Simulation summary

At the DFT (r2SCAN) level, cubic nickelous oxide shows a spin contribution to the Ni magnetic moment of 1.58 μB. Experimentally, NiO (Fm-3m) has an ordered moment of 1.8 μB (rock salt, for Ni, approximate).